First-principles data

r²SCAN predicts that Ba$_2$Rh$_3$Sn$_5$ (space group Ibam) has a mean Bader charge (Ba) of 1.22 e, a mean Bader charge (Rh) of -0.89 e and a mean Bader charge (Sn) of 0.05 e.
r²SCAN gives PtCu$_6$Zn$_2$ (space group C2/m) (remark: metallic, and in good metals electrons carry most of the heat) a bulk over shear modulus of 3.21, a longitudinal sound speed of 4.65 km/s, a transverse sound speed of 2.18 km/s, a mean sound speed of 2.46 km/s, a Debye temperature of 316 K and a minimum lattice thermal conductivity of 0.94 W/(m K).
r²SCAN gives NiCu$_2$Au (space group I$\bar{4}$m2) a states at the Fermi level per eV per atom of its element (Ni 3d) of 0.87, a states at the Fermi level per eV per atom of its element (Cu 3d) of 0.13 and a states at the Fermi level per eV per atom of its element (Au 5d) of 0.14.
r2SCAN with HSE06 band edges gives the point defect V$_{\mathrm{Ba}}$ in Ba$_8$In$_8$O$_{19}$ (space group Cm) (Wyckoff site 4b, x = 0.02, y = 0.36, z = 0.99) (remark: further charges may be stable) a transition level above valence band (0/-2) of 1.23 eV and a transition level below conduction band (0/-2) of 1.29 eV.